First-principles data

compound  symmetry  theory  result
Ni$_{5}$CuAl$_{4}$  #123  PBEsol  shear modulus (VRH average) 59.56 GPa; polycrystalline Young's modulus (Hill) 160.7 GPa; elastic tensor component C$_{11}$ 196.4 GPa; elastic tensor component C$_{12}$ 177.8 GPa; elastic tensor component C$_{13}$ 154.2 GPa; elastic tensor component C$_{33}$ 234.3 GPa
Zr$_{2}$CrRh  #123  r²SCAN  Zr 4d PDOS at E$_{F}$ (states/eV/Zr atom) 0.32; Cr 3d PDOS at E$_{F}$ (states/eV/Cr atom) 0.53; Rh 4d PDOS at E$_{F}$ (states/eV/Rh atom) 0.22
AuVS$_{2}$  #166  r²SCAN  absolute value of the spin moment μ$_{S}$ at the V site (SOC included) 1.59 μB
Ge$_{8}$Te$_{7}$Se  #160  r2SCAN+rVV10  density-of-states mass of conduction electrons 0.26 m₀; electron effective density of states (Nc) at 300 K 3.3e+18 cm^-3; energy separation between the two lowest conduction bands 0.14 eV; hole effective mass m$_{h}$* 0.19 m₀; hole DOS effective mass 0.99 m₀; effective density of states in the valence band at 300 K 2.5e+19 cm^-3